DFT results

r²SCAN+rVV10 gives YPt3(100) on Cu3Au(100) a W_sep of 4.02 J/m², a shortest nearest-neighbor distance across the interface of 2.55 angstrom and a ΔΦ (YPt3 relative to Cu3Au) of 0.548 eV.
r²SCAN+rVV10 and r²SCAN predicts that boehmite (AlO(OH)) [Cmc21] has a strongest infrared line wavenumber of 3302 cm-1, a band strength A of the most intense IR absorption of 1202 km/mol, a total IR intensity of 4450 km/mol and a highest polar longitudinal optical phonon frequency of 3410 cm-1.
r²SCAN-L predicts that a freestanding sheet of Hf3S3Se2Te [Cm] (layer number N = 1) (remark: doubtful: it includes the strain energy of another functional's geometry) has an enthalpy of formation of -1.52 eV per atom.
MEAM (force field) gives MnFe4 [R-3m] a mean atomic volume of 11.8 Å³ per atom.